First-principles data

Y4NS2 in R-3m, #166 by r2SCAN meta-GGA => density of states at the Fermi level 0.27 per eV per atom
CaY5Au6 in Cmmm, #65 by r2SCAN meta-GGA => density of states at the Fermi level 0.54 per eV per atom
NbMo8 in I4/mmm, #139 by r2SCAN meta-GGA => density of states at the Fermi level 0.45 per eV per atom
MgIn4Bi3 in P-1, #2 by r2SCAN+rVV10 => density of states at the Fermi level 0.36 per eV per atom
Sc2RuCu in Fm-3m, #225 by r2SCAN meta-GGA => density of states at the Fermi level 0.56 per eV per atom
Ti8Ga4C3N in P-3m1, #164 by r2SCAN meta-GGA => density of states at the Fermi level 0.35 per eV per atom
Hf2BiP in R3m, #160 by r2SCAN meta-GGA => density of states at the Fermi level 0.088 per eV per atom
MgPdAu in Cm, #8 by r2SCAN meta-GGA => density of states at the Fermi level 0.23 per eV per atom